Calculations on a Bi vacancy defect (Vac_Bi) in Bi4SiSe7 in P-3m1, trigonal (Wyckoff position 2d (1/3, 2/3, 0.15)) with r²SCAN+rVV10 with HSE06 band edges (remark: further charges may be stable; By its imaginary polar vibration the perfect crystal would distort at 0 K, and these numbers are for the undistorted form) yield a transition level below conduction band (+1/0) of 0.49 eV, a transition level above valence band (0/-1) of 0.64 eV and a transition level below conduction band (0/-1) of 0.17 eV.
With HSE06, we obtain for NiPSe3(0 0 1) surface in C2/m, monoclinic (outermost layer 3 Se, subsurface P, from the bulk band edges) a surface ionization energy of 6.18 eV.
Calculations on HfCs4O4 in P21/c, monoclinic with r²SCAN with the gap of HSE06, with independent particles yield a highest principal refractive index at 532 nm of 1.81.
With r²SCAN+rVV10, we obtain for FeCu3S8 in R-3, rhombohedral a density of 4.61 g/cm³, an energy above competing phases of 11 meV/atom, a cohesive energy of 3.79 eV/atom and a states at Fermi level of 0.36 per eV per atom. In experiments on FeCu3S8 (fukuchilite, pyrite group, Pa-3), the density is 4.8 g/cm³ (calculated from X-ray cell).
Calculations on a Ce atom occupying a Mg lattice site (Ce_Mg) in high-pressure clinoenstatite (MgSiO3) in C2/c, monoclinic (Wyckoff position 4e at (0, 0.73, 0.25)) with r²SCAN with HSE06 band edges yield a transition level above valence band (+2/+1) of 2.08 eV, a transition level below conduction band (+2/+1) of 4.56 eV, a transition level above valence band (+1/-1) of 5.99 eV and a transition level above valence band (-1/-3) of 6.33 eV.
With r²SCAN, we obtain for Au4CuMg2La in R-3m, rhombohedral a colour CIELAB (L*) of 85, a colour CIELAB (a*) of 0.00, a colour CIELAB (b*) of 9 and a colour CIELAB (C*) of 9.
With r²SCAN, we obtain for PbCdLi2 in Fm-3m, cubic a mean Bader basin volume (Li) of 3.8 Å³, a mean Bader basin volume (Cd) of 30.5 Å³ and a mean Bader basin volume (Pb) of 40.5 Å³.
With HSE06 + SOC, we obtain for electrons in TlBa2SbO6 in Fm-3m a highest power factor over relaxation time (300 K) of 1.6 ×10¹⁰ W/(m K² s), a highest power factor over relaxation time (600 K) of 4.4 ×10¹⁰ W/(m K² s) and a highest power factor over relaxation time (900 K) of 7.9 ×10¹⁰ W/(m K² s).
With r²SCAN, we obtain for brannerite-type CdV2O6 in C2/m an elastic constant (C11) of 128 GPa, an elastic constant (C12) of 87.7 GPa, an elastic constant (C13) of 46.5 GPa, an elastic constant (C22) of 246 GPa, an elastic constant (C23) of 63.6 GPa and an elastic constant (C33) of 107 GPa.
Calculations on Zr2Si2SeS in P4mm with r²SCAN yield an absorption of a small sphere in water (400 to 700 nm) of 11 μm²/μm³ and an absorption of a small sphere in water (700 to 1350 nm) of 6.4 μm²/μm³.
With r²SCAN+rVV10, we obtain for Hg4MgS5 in I-4m2, tetragonal an electron density of states mass of 0.072 m_e, an effective density of conduction states at 300 K of 4.8e+17 per cm³, a distance to the next conduction band of 1.81 eV, a hole mass of 0.80 m_e, a hole density of states mass of 1.6 m_e and an effective density of valence states at 300 K of 4.8e+19 per cm³.
Calculations on the (0001) surface of Ni48Ag13Ge17 in P3 (slab: large) with RPBE yield an adsorption energy of CH3 by RPBE of 1.04 eV.
With r²SCAN + SOC, we obtain for n-type conduction in Hf2SrBa2O7 in I4/mmm, tetragonal a highest power factor over relaxation time (300 K) of 10 ×10¹⁰ W/(m K² s), a highest power factor over relaxation time (600 K) of 24 ×10¹⁰ W/(m K² s) and a highest power factor over relaxation time (900 K) of 38 ×10¹⁰ W/(m K² s).
With r²SCAN, we obtain for PtRhRuNb in Pmmm, orthorhombic an electron-phonon coupling constant λ of 0.262 and an electrons' mean free path at 300 K of 12.67 nm.
Calculations on FeCoF5 in Immm, orthorhombic with r²SCAN+U yield an energy above hull of 76 meV/atom and a density of 3.82 g/cm³.
Calculations on a neutral Se vacancy defect (Vac_Se) (site 6 of 9) in Pt4HfSe9Te in P3m1, trigonal (simulation box of 45 atoms) with r²SCAN+D3(BJ) yield a density of states within about 0.4 eV of the Fermi level of 0.237 states/eV per atom.